LaPtP in I4<sub>1</sub>md | DFT-r2SCAN | volume: 21.2 Å³/atom